The (010) surface of monoclinic Ag2CdSiTeS3 [Cm, monoclinic] was studied in DFT (r2SCAN), where its r2SCAN energy change on adsorption of H2 without dissociation equals -0.08 eV.